1. orthorhombic CeMnSi2 [#63]: r2SCAN small-sphere absorption in water over the 400–700 nm range 13 μm²/μm³, small-sphere absorption in water over the 700–1350 nm range 5.3 μm²/μm³
2. CsK2Tl3I6 [Cm]: r2SCAN average distance from K to its 6 nearest neighbors 3.603 Å, average distance from Cs to its 6 nearest neighbors 3.794 Å
3. BiAuO3 [Pnma]: r2SCAN+rVV10 cell volume per atom 14.5 Å^3/atom
4. orthorhombic YBi2TaO8 [#65]: r2SCAN CIELAB lightness L* 50, CIELAB a* -7, CIELAB b* (+ yellow, − blue) -3, chroma (C*_ab) 7
5. tetragonal FePd [#129]: r2SCAN ħω_p (intraband, unscreened) 6.13 eV, lowest principal unscreened plasma frequency 5.36 eV, localized surface plasmon resonance quality factor −ε_1/ε_2 at 633 nm 0.32, solar-weighted absorptance of an optically thick sample 34 %, luminous transmittance T_lum for a 10 nm thin film 22 %, width of the energy range where the principal components of Re ε differ in sign 0.00 eV
6. BaAl2Si2 [Pnma]: r2SCAN with spin–orbit coupling (remark: The undoped crystal's own electrons and holes change the coefficient by 10 μV/K or more up to 10²⁰ per cm³ at 300 K, up to 10²⁰ at 600 K and up to 10²¹ at 900 K, and the second set's often at heavier doping and lower temperature too. Those values, of which some even have their sign reversed, hang on the overlap, and on giving electrons and holes the same relaxation time. r2SCAN can close a real gap. HSE06 gives these bands no gap) thermoelectric power of the undoped crystal at 300 K 4 uV/K, thermoelectric power of the undoped crystal at 600 K -9 uV/K, thermoelectric power of the undoped crystal at 900 K -14 uV/K
7. monoclinic ordered AuSe0.5S0.5 [#8]: r2SCAN+rVV10 Pugh's ductility index (B/G) 2.67, longitudinal wave speed c_L 2.32 km s⁻¹, sound velocity v_T (shear mode) 1.16 km s⁻¹, average elastic wave velocity v_m 1.30 km s⁻¹, characteristic Debye temperature Θ 137 K, κ_min 0.32 W/m-K
8. monoclinic ordered Li3PTe3.5Se0.5 [#6]: r2SCAN cell volume per atom 29.2 Å^3/atom
9. Pm-3m LaZn(100) on a Pm-3m FeCo(110) substrate: r2SCAN+rVV10 W_sep 3.11 J m-2, shortest interatomic distance across the interface 2.38 Å, work function difference (film minus the substrate) -0.931 eV
10. tetragonal ScNi2Al5 [#139]: r2SCAN mean atoms-in-molecules (AIM) basin volume for Sc 11.5 Å^3, mean atoms-in-molecules (AIM) basin volume for Ni 20.5 Å^3, mean atoms-in-molecules (AIM) basin volume for Al 12.7 Å^3
11. orthorhombic Mg2NiZn2 [#72]: r2SCAN reflectance at a wavelength of 450 nm 66 %, reflectance at a wavelength of 550 nm 70 %, reflectance at a wavelength of 633 nm 73 %, reflectance at a wavelength of 650 nm 73 %
12. tetragonal LiZnPO4 [#82], +1% [100] uniaxial strain: HSE06+BSE ground-state direct-exciton binding energy 1.265 eV, first bright exciton energy E_X 5.870 eV, 589 nm refractive index with excitonic contributions included 1.695